Computed values

When YCrN2 (Pnma) is calculated with r2SCAN, the formation energy is -1.3 eV/atom.

When the (121) surface of olivine-type Mg2SiS4 (Pnma) (ending in S over 2 S) is calculated with r2SCAN, the filled surface states above valence top is 0.46 eV, the empty surface states below conduction bottom is 0.32 eV and the tensile surface stress averaged over directions is 0.6 N/m.

When Y3BiO7 (P-1) is calculated with r2SCAN, the rms displacement along one axis at 298 K (Y) is 0.068 Å, the rms displacement along one axis at 298 K (Bi) is 0.056 Å and the rms displacement along one axis at 298 K (O) is 0.084 Å.

When RbSc2F7 (Cmmm) is calculated with r2SCAN, the bulk modulus is 84 GPa.

We ran r2SCAN with HSE06 band edges on As vacancy in Ca2BiO2(AsO4) (Cmc21) (in the growth that favours it most) (remark: further charges may be stable) and found that its formation energy with Fermi level in mid gap is 3.85 eV.

We ran r2SCAN+rVV10 on K2HgNpCl6 (R3) and found that its volume is 35 Å³/atom.

When Sr2Pt3AgZn4 (P-4m2) is calculated with r2SCAN, the nearest neighbours (Pt–Zn) is 2.51 Å, the nearest neighbours (Ag–Zn) is 2.58 Å and the nearest neighbours (Sr–Pt) is 3.31 Å.

We ran PBEsol on Ti4MoN4 (I4/m) and found that its volume is 10 Å³/atom.

We ran r2SCAN on CaIn (I4/mmm) (remark: without LO-TO splitting) and found that its highest zone-center phonon frequency is 199 cm-1.

We ran LDA on TiZrVSe6 (R3) and found that its density of states within about 0.2 eV of the Fermi level is 0.566 states/eV per atom, its spin polarisation near the Fermi level is 67.39 % and its largest spin moment on one atom is 1.028 μB.

When BaBi2Ga2O7 (C2) is calculated with HSE06, the electronic permittivity is 3.53, the refractive index is 1.88, the birefringence is 0.159, the reflectance below the gap is 0.093 and the electronic polarisability is 23.4 Å³ per formula unit.

We ran r2SCAN on Y2Mg3Pd4 (P-3m1) and found that its interband ε2 (3 eV) is 7.0 and its interband ε2 (5 eV) is 5.7.

We ran r2SCAN on LiPr2(CN2)2F3 (C2/c) (evaluated at temperature T = 300 K) and found that its lattice thermal conductivity is 2.3 W/(m K), its isotopically pure lattice thermal conductivity is 2.4 W/(m K), its lattice thermal conductivity in 100 nm grains is 2.0 W/(m K), its lattice thermal diffusivity is 0.94 mm²/s, its isochoric heat capacity is 2.50 MJ/(m³ K) and its heat capacity weighted anharmonic linewidth percent of frequency is 4.2.

When Ta5V (Cmcm) is calculated with r2SCAN, the unscreened plasma energy of free electrons is 2.84 eV, the least unscreened plasma energy over polarisations is 2.07 eV, the lowest plasmon is 21.77 eV, the sunlight absorbed by an opaque piece is 39 %, the daylight through a 10 nm film is 12 % and the width of hyperbolic range is 0.00 eV.

We ran r2SCAN+rVV10 on V2Te3 (20-1) (C2/m) (Te termination above Te and Te) and found that its cleavage energy is 20.5 meV/Å² and its tensile surface stress averaged over directions is 0.1 N/m.

When silicon replacing gallium next to a vacant oxygen site in monoclinic Ga2O3 is calculated with HSE06, the metastable transition level above valence band (+2/+1) is 2.15 eV and the metastable transition level below conduction band (+2/+1) is 2.03 eV.

We ran r2SCAN on Ba6Au2O (P21/c) and found that its mean Bader basin volume (Ba) is 38.6 Å³, its mean Bader basin volume (Au) is 49.8 Å³ and its mean Bader basin volume (O) is 17.6 Å³.

We ran a calculation of effective masses (r2SCAN on HSE06's structure, without spin-orbit coupling) on Zn8Se7S (F-43m) and found that its density-of-states mass of the electrons is 0.14 mₑ, its density-of-states mass of the holes is 2.03 mₑ, its mean hole mass is 0.68 mₑ, its electrons' least distance to the next band, among the states near their edge is 1.09 eV, its electron mass in the lightest direction is 0.14 mₑ and its electron mass in the heaviest direction is 0.14 mₑ.

When Ba2YF7 (P21/c) is calculated with r2SCAN, the rms displacement at 298 K (F, a) is 0.135 Å, the rms displacement at 298 K (F, b) is 0.120 Å and the rms displacement at 298 K (F, c) is 0.118 Å.

When a vacant copper site in CaCuAs (P63/mmc) (in the growth limit that most favours this defect) is calculated with r2SCAN with HSE06 band edges (remark: Its formation energy is below zero at every Fermi level, so either the crystal takes up this defect in bulk, or a competing phase that would limit it isn't listed), the formation energy with Fermi level in mid gap is -0.51 eV.

When ZnNiGe2O6 (C2/c) is calculated with r2SCAN+U, the shear modulus is 59.1 GPa, the Young's modulus is 153 GPa, the Poisson ratio is 0.30, the density is 5.54 g/cm³, the hydrostatic bulk modulus is 114 GPa and the universal anisotropy index is 0.92.

When KMgBiI6 (P312) (under 3 GPa pressure) is calculated with TASK, the hole mass (harmonic mean over directions) is 1.797 m_e.

We ran r2SCAN on Ca2LaSbO6 (P21/c) and found that its elastic constant (C46) is 4.5 GPa.

When boron replacing carbon (site 1 of 4) in AgC6F5 (Cmcm) (doped with 8.33% boron) is calculated with rVV10 (remark: doubtful: two programs disagree under rVV10), the net spin moment of the cell is 0.500 μB.

We ran PBE0 on the hydrogen interstitial next to an oxygen self-interstitial in alpha-quartz SiO2 (remark: H_i–O_i(-3) may not be converged; at or just beyond a band edge in HSE06) and found that its transition level above valence band (-1/-3) is 8.21 eV and its transition level below conduction band (-1/-3) is 0.34 eV.

When BiSnIrO6 (P-31c) is calculated with r2SCAN, the field gradient Vzz (O) is -8.03 ×10²¹ V/m², the field gradient's asymmetry (O) is 0.57, the quadrupole coupling size (O) is 4.97 MHz and the highest NQR line (O) is 1.41 MHz.

We ran r2SCAN on Sr3Zn5 (C2/m) and found that its plasma frequency is 2.57 eV, its rms Fermi velocity is 3.20 ×10⁵ m/s, its resistivity times mean free path is 25.9 ×10⁻¹⁶ Ω m², its lowest plasma frequency is 2.21 eV, its highest plasma frequency is 2.75 eV and its resistivity times mean free path along best axis is 22.8 ×10⁻¹⁶ Ω m².

We ran r2SCAN+rVV10 on InSCl (P21/c) and found that its field gradient Vzz (In) is -17.5 ×10²¹ V/m², its field gradient's asymmetry (In) is 0.61, its quadrupole coupling size (In) is 327 MHz, its highest NQR line (In) is 52.8 MHz, its field gradient Vzz (S) is -5.95 ×10²¹ V/m² and its field gradient's asymmetry (S) is 0.47.

When C15H12Cl2N2 (P-1) is calculated with r2SCAN+rVV10 shifted to the HSE06 gap, the refractive index at long wavelengths is 1.80, the electronic permittivity is 3.22, the refractive index at 589 nm is 1.84, the birefringence at long wavelengths is 0.107, the birefringence at 589 nm is 0.118 and the Abbe number is 24.

We ran SOGGA on ScAlN2 (P4/nmm) and found that its lowest optical phonon at the zone centre (negative if imaginary) is 181.4 cm⁻¹.

We ran r2SCAN on K3IrO3 (P63/mmc) and found that its energy above hull is 101 meV/atom, its cohesive energy is 3.84 eV/atom, its density is 3.95 g/cm³ and its formation energy with spin-orbit coupling is -1.247 eV/atom.

When Pb4Te2SeS (R-3m) (temperature: 300, bands: hse06, carriers: electrons, doping: 19) is calculated with AMSET without the carriers' screening of phonons (r2SCAN's bands fitted to HSE06's, with spin-orbit coupling), the Seebeck coefficient with 10¹⁹ electrons per cm³ at 300 K by AMSET is -113 μV/K, the peak power factor with electrons at 300 K by AMSET is 9.9 μW/(cm K²), the peak power factor with electrons at 300 K by AMSET along the best axis is 9.9 μW/(cm K²), the ratio of the best axis's peak power factor with electrons at 300 K by AMSET to the worst axis's at that doping is 1.0 and the peak figure of merit with electrons at 300 K for an assumed lattice is 0.24.